Simulation summary

| crystal | space group | method | volume of the unit cell (12 atoms) [Å³] |
|---|---|---|---|
| cubic cesium oxide (Cs₂O) | Pa3̄ | GGA-PBE | 394.2 |